DFT results

Li5TaO5 (C2/m) by vdW-DF-cx -> cell volume (Z = 2) 218.9 Å³
SnZnO2 (P3m1) by MACE-MPA-0+D3(BJ) (machine-learned potential) -> unit cell volume 179.2 Å³, number of formula units Z 3
TaNbV2O10 (P1) by PET-OMAD-S (machine-learned potential) -> cell volume V 180.8 Å³, number of formula units Z 1
ordered MgS0.5Te0.5 (P4/mmm) by r2SCAN -> unit cell volume (4 atoms) 88.60 Å³